DFT results

DFT-r2SCAN predicts that Cs<sub>2</sub>Al<sub>2</sub>O(PO<sub>4</sub>)<sub>2</sub> (P-1, triclinic) has an RMS atomic displacement (P, a axis, 298 K) of 0.088 Å, a root mean square displacement (RMSD) of P along the crystallographic b axis at 298 K of 0.106 Å, a P c-axis RMS displacement at 298 K of 0.103 Å, an RMS atomic displacement (O, a axis, 298 K) of 0.130 Å, a root mean square displacement (RMSD) of O along the crystallographic b axis at 298 K of 0.142 Å and an O c-axis RMS displacement at 298 K of 0.137 Å.
DFT-HSE06 gives Va<sub>Si</sub> in Ca<sub>3</sub>Si<sub>8</sub>P<sub>14</sub> (P2<sub>1</sub>/c, monoclinic) (4e (0.08, 0.19, 0.46)) (remark: further charges may be stable) an ε(0/+) − E<sub>v</sub> of 0.05 eV and an E<sub>c</sub> − ε(0/+) of 1.47 eV.
DFT-HSE06 predicts that Bi substituting for S (site 1 of 2) in Cu2CdSiS3Te (Cm) (1 in 12) has a theoretical largest eigenvalue gap in the neighborhood of the Fermi level of 0.527 eV, a theoretical HOMO-LUMO energy gap ΔE<sub>HL</sub> of 0.527 eV, a total spin magnetic moment of the cell of 1 μ_B and a largest local magnetic moment (spin contribution) of 0.223 μ_B.
DD-RSH-CAM gives LaScWO<sub>6</sub> (P312, trigonal) (same cell size and shape as LaAlWO<sub>6</sub>) a theoretical lowest direct band-gap energy E<sub>dir</sub> of 6.039 eV.
DFT-r2SCAN predicts that Y<sub>2</sub>ScGa<sub>9</sub> (P4/mmm, tetragonal) has a per-atom electron population of the occupied Y(4d) states of 2.5, an occupied Y 4d band center relative to the Fermi level of -2.72 eV, a per-atom electron population of the occupied Sc(3d) states of 2.1, an occupied Sc 3d band center relative to the Fermi level of -2.17 eV, a per-atom electron population of the occupied Ga(4s) states of 1.1 and an occupied Ga 4s band center relative to the Fermi level of -6.17 eV.
r2SCAN+rVV10 predicts that Cd<sub>4</sub>SeS<sub>3</sub> (Pmn2<sub>1</sub>, orthorhombic) (temp. 300 K) has a median mean free path of heat-carrying phonons of 160 nm, a median velocity of the phonons responsible for heat conduction of 1.7 km s⁻¹ and a median τ of heat-carrying phonons of 92 ps.
DFT-r2SCAN predicts that elpasolite Cs<sub>2</sub>NaYF<sub>6</sub> has a density ρ of 4.44 g cm⁻³, a formation energy ΔE<sub>cp</sub> relative to the most competing phases of -24 meV atom⁻¹ and an atomization energy per atom of 4.79 eV/atom.
r2SCAN+rVV10 gives tetragonal Ta<sub>3</sub>B<sub>2</sub>(100) deposited on cubic Li<sub>2</sub>Te(110) (remark: this method failed a lab check: work of separation) a W<sub>sep</sub> of 1.28 J m⁻².
DFT-r2SCAN predicts that ZnSnAsP (Cc, monoclinic) (temp. 600 K) has a median mean free path of heat-carrying phonons of 280 nm, a median velocity of the phonons responsible for heat conduction of 2.6 km s⁻¹ and a median τ of heat-carrying phonons of 100 ps.
SevenNet-0 (machine-learned potential) predicts that Va<sub>Cl</sub><sup>0</sup> (2-fold site) in KMnCl<sub>3</sub> (I4/mcm, tetragonal) (30-atom supercell, referenced to the pure elements) has a defect formation enthalpy ΔH<sub>f</sub> of 2.09 eV.
DFT-r2SCAN gives Li<sub>6</sub>Sr<sub>2</sub>Mg (P-3m1, trigonal) an rms Fermi velocity of 5.01 10⁵ m/s, an a-axis plasma energy ħω_p of 3.52 eV, an intraband plasma frequency for b-axis polarisation of 3.52 eV and a plasma frequency ω<sub>p</sub> along c of 3.78 eV.
DFT-r2SCAN gives ScHfSi<sub>2</sub> (Amm2, orthorhombic) a theoretical E<sub>g</sub> of 0.00 eV.
PET-OMAD-S (machine-learned potential) gives Ga<sub>4</sub>BP<sub>5</sub> (R3m, rhombohedral) an average volume per atom of 18.3 Å3/atom.
r2SCAN with HSE06 band edges gives Ge<sub>Al</sub> in TiFeIrAl (F-43m, cubic) (under the most favorable growth conditions for the defect) a defect formation energy at mid-gap of 0.84 eV.
PET-OMat-S (machine-learned potential) predicts that PbCa<sub>3</sub>S<sub>4</sub> (Cmmm, orthorhombic) has a polycrystalline shear modulus in the Voigt-Reuss-Hill approximation of 35.24 GPa, a Young's modulus E in the Hill approximation of 87.02 GPa, a polycrystalline Poisson's ratio ν (Hill average) of 0.235, a polycrystalline longitudinal sound velocity of 5.123 km s⁻¹, a shear sound speed (polycrystalline) of 3.016 km s⁻¹ and a Debye temperature derived from elastic moduli of 343.0 K.
TM gives ZnAl<sub>2</sub>B<sub>6</sub> (P6<sub>3</sub>/mmc, hexagonal) an average volume per atom of 8.5 Å3/atom.